Calculated properties

r²SCAN+rVV10 run on Ag2AuGeTe4 (space group I-42m) finished: interband ε2 (0.5 eV) = 13, interband ε2 (0.75 eV) = 14, interband ε2 (1 eV) = 7.3, interband ε2 (1.25 eV) = 9.2, interband ε2 (1.5 eV) = 9.2, interband ε2 (2 eV) = 4.9
r²SCAN run on Sc2Bi (space group P4/nmm) finished: interband ε2 (0.5 eV) = 31, interband ε2 (0.75 eV) = 19, interband ε2 (1 eV) = 17, interband ε2 (1.25 eV) = 15, interband ε2 (1.5 eV) = 18, interband ε2 (2 eV) = 11
r²SCAN run on Nb3PTe3 (space group P63/m) finished: interband ε2 (3 eV) = 10, interband ε2 (5 eV) = 9.6
r²SCAN run on La6Mg23S (space group Fm-3m) finished: interband ε2 (0.5 eV) = 60, interband ε2 (0.75 eV) = 73, interband ε2 (1 eV) = 56, interband ε2 (1.25 eV) = 41, interband ε2 (1.5 eV) = 35, interband ε2 (2 eV) = 18
r²SCAN run on Pd3PtAs2 (space group Cmc21) finished: interband ε2 (3 eV) = 11, interband ε2 (5 eV) = 7.1
r²SCAN run on SrNiGe (space group P213) finished: interband ε2 (3 eV) = 5.9, interband ε2 (5 eV) = 4.9
r²SCAN run on CaCoRuSi2 (space group I-4m2) finished: interband ε2 (0.5 eV) = 29, interband ε2 (0.75 eV) = 24, interband ε2 (1 eV) = 22, interband ε2 (1.25 eV) = 17, interband ε2 (1.5 eV) = 19, interband ε2 (2 eV) = 14
r²SCAN run on Ta6PtSb (space group Pm-3) finished: interband ε2 (3 eV) = 20, interband ε2 (5 eV) = 13